Crystal, Symmetry, System, Theory, Remark, Result, experiment
orthorhombic NaFeO₂, No. 33, at 300 kelvin, r²SCAN+U, -, lattice thermal conductivity (a) 7.1 W/(m K); lattice thermal conductivity (b) 8.6 W/(m K); lattice thermal conductivity (c) 8.7 W/(m K), -
Ra3Y2MoO9, P-3m1, -, DFT-r2SCAN, -, electron mass (in the ab plane) 1.1 m_e; electron mass (along c) 2.2 m_e, -
orthorhombic Ta₃VNi₂, No. 42, -, PET-OMat-S (machine-learned potential), -, lowest optical phonon at the zone centre (negative if imaginary) 103.3 cm⁻¹, -
tetragonal Ba₃Sc₂O₅S, No. 123, negative charge carriers (e⁻), HSE06 with spin–orbit coupling, -, Seebeck coefficient at 300 K (doping 1e+18 per cm³) -437 μV/K; Seebeck coefficient at 300 K (doping 1e+19 per cm³) -244 μV/K; Seebeck coefficient at 300 K (doping 1e+20 per cm³) -94 μV/K; Seebeck coefficient at 300 K (doping 1e+21 per cm³) -32 μV/K, -
triclinic InAsSSe₃, No. 1, -, DFT-r2SCAN, -, lowest optical phonon at the zone centre (negative if imaginary) 45.78 cm⁻¹, -
monoclinic PbGaNpO₅, No. 15, -, r²SCAN shifted to the HSE06 gap, -, refractive index at 589 nm (along b) 2.07; refractive index at 589 nm (at 9° from c) 2.11; refractive index at 589 nm (nearly perpendicular to the bc plane) 2.15, -
rhombohedral KLi₂BiCl₆, No. 148, -, r²SCAN+rVV10, -, "electrons per atom (filled shells, K 3p) 6.0; band centre from the valence band top (filled shells, K 3p) -11.66 eV; electrons per atom (filled shells, Bi 6s) 2.0; band centre from the valence band top (filled shells, Bi 6s) -8.61 eV; electrons per atom (filled shells, Bi 6p) 1.8; electrons per atom (filled shells, Cl 3p) 5.6", -
tetragonal BaLa₂ZnS₅, No. 140, Li incorporated on the Zn sublattice, r²SCAN with HSE06 band edges, -, transition level above valence band (+1/0) 0.20 eV; transition level below conduction band (+1/0) 2.13 eV; transition level above valence band (0/-1) 0.20 eV; transition level below conduction band (0/-1) 2.13 eV, -
hexagonal ScMnSi, No. 189, -, DFT-r2SCAN, -, largest atomic moment 3.39 μB; magnetisation 0.00 T; size of the spin polarisation at Fermi level 0.00 %; lead of parallel spins over the best other order -72 meV per magnetic atom, -
ScIrNiIn, F-43m, -, optPBE-vdW, -, lowest optical phonon at the zone centre (negative if imaginary) 115.2 cm⁻¹, -
orthorhombic Ca₆Ni₂Sn, No. 71, -, DFT-r2SCAN, -, reflectance (450 nm) 53 %; reflectance (550 nm) 48 %; reflectance (633 nm) 49 %; reflectance (650 nm) 50 %, -
orthorhombic LaPd₂SbAs, No. 63, fixed LaMn₂SbAs cell, DFT-r2SCAN, -, lowest optical phonon at the zone centre (negative if imaginary) -48.90 cm⁻¹, -
cubic K₄GeSe₄, No. 218, "F incorporated on the Se sublattice, Wyckoff position 24i (0.1, 0.35, 0.61)", r²SCAN+rVV10 with HSE06 band edges, further charges may be stable, transition level above valence band (+1/-1) 1.88 eV; transition level below conduction band (+1/-1) 1.36 eV, -
orthorhombic Y₃WO₇ (110) surface, No. 20, "terminated by half a plane of O over 2 O and Y, from the bulk band edges", r²SCAN+U, -, surface ionization energy 4.78 eV, -
InAl2P2As, I-4m2, -, DFT-PBEsol, -, bulk modulus 75 GPa, -
tetragonal PrCrO₄, No. 141, -, r²SCAN+U, -, field gradient Vzz (Cr) 6.22 ×10²¹ V/m²; field gradient's asymmetry (Cr) 0.00; quadrupole coupling size (Cr) 22.6 MHz; highest NQR line (Cr) 11.3 MHz; field gradient Vzz (O) -5.13 ×10²¹ V/m²; field gradient's asymmetry (O) 0.71, -
pure-silica chabazite (SiO₂), No. 166, -, r²SCAN shifted to the HSE06 gap, -, refractive index at long wavelengths 1.33; electronic permittivity 1.76; refractive index at 589 nm 1.33; birefringence at long wavelengths 0.000; birefringence at 589 nm 0.000; Abbe number 85, "SiO2 (amorphous): electronic permittivity 2.098 (extrapolated from visible refractive index, refractive index dispersion); SiO2 (phase not stated): size of the birefringence 0.009; SiO2 (quartz, P3121): refractive index 1.553 (at 589.3 nm, 293 K)"
monoclinic InSiTe₃, No. 12, negative charge carriers (e⁻), HSE06 with spin–orbit coupling, -, Seebeck coefficient at 900 K (doping 1e+18 per cm³) -484 μV/K; Seebeck coefficient at 900 K (doping 1e+19 per cm³) -463 μV/K; Seebeck coefficient at 900 K (doping 1e+20 per cm³) -273 μV/K; Seebeck coefficient at 900 K (doping 1e+21 per cm³) -107 μV/K, -
monoclinic ordered Zr₀.₅Ti₀.₅Zn₅, No. 12, -, DFT-PBEsol, -, bulk modulus 105 GPa, -
CuAlTeSe, Cc, self-trapped electron, DFT-r2SCAN, no self-trapped carrier was found, trapping energy 0.00 eV, -
tetragonal Mg₄Ga₂Bi, No. 119, -, DFT-r2SCAN, -, "electrons per atom (filled shells, Bi 6p) 4.4; band centre from the Fermi level (filled shells, Bi 6p) -2.96 eV", -
hexagonal Ba₃CeRu₂O₉, No. 194, -, DFT-r2SCAN, -, field gradient Vzz (Ru) 18.1 ×10²¹ V/m²; field gradient's asymmetry (Ru) 0.22; quadrupole coupling size (Ru) 201 MHz; highest NQR line (Ru) 59.7 MHz, -
cubic MnCo₁₅, No. 221, -, SevenNet-l3i5 (machine-learned potential), -, formation energy 0.07 eV/atom, -
monoclinic Cd₅HgS₃Te₃, No. 8, "+1.6% biaxial strain parallel to (001), zero out-of-plane strain", DFT-r2SCAN, -, "hole mass (harmonic mean over directions) 0.243 m_e; mean in-plane stress, positive in tension 1.597 GPa", -
Ni3MnCr2(PO4)6, R3, -, r²SCAN+U, -, site moments (Mn) 2.52 μB, -
tetragonal TaV₄Mo₅, No. 123, -, DFT-r2SCAN, -, "electrons per atom (filled shells, Ta 5d) 3.9; band centre from the Fermi level (filled shells, Ta 5d) -2.28 eV; electrons per atom (filled shells, V 3d) 3.9; band centre from the Fermi level (filled shells, V 3d) -1.56 eV; electrons per atom (filled shells, Mo 4d) 5.4; band centre from the Fermi level (filled shells, Mo 4d) -2.11 eV", -
triclinic Bi₂₅GaO₃₉, No. 1, "Ga-on-Bi antisite, Wyckoff position 1a at (0.25, 0.07, 0.58), chemical potentials most favourable to the defect", r²SCAN with HSE06 band edges, further charges may be stable, formation energy with Fermi level at valence band top (charge 0) 0.54 eV; formation energy with Fermi level at valence band top (charge -1) 3.65 eV; formation energy with Fermi level at valence band top (charge -2) 6.14 eV, -
orthorhombic PtRuO₄, No. 65, -, DFT-r2SCAN, -, states at the Fermi level 0.056 per eV per atom, -
Ag2SnGeS4, Pmn21, "Ge on Sn's site, in the growth that favours it most", r²SCAN with HSE06 band edges, -, formation energy with Fermi level in mid gap 0.30 eV, -
orthorhombic ScGe₂, No. 63, -, DFT-r2SCAN, -, volume 18.4 Å³/atom, -
Ra2LuBiO6, C2/m, on the lattice of Ra2LaBiO6, DFT-r2SCAN, doubtful, mean electronic relative permittivity 4.944; long-wavelength refractive index (mean over directions) 2.224, -
orthorhombic Mn₃FeRh₂As₃, No. 38, -, DFT-r2SCAN, -, states at the Fermi level per eV per atom of its element (Mn 3d) 0.37; states at the Fermi level per eV per atom of its element (Fe 3d) 0.83; states at the Fermi level per eV per atom of its element (Rh 4d) 0.53; states at the Fermi level per eV per atom of its element (As 4s) 0.022; states at the Fermi level per eV per atom of its element (As 4p) 0.22, -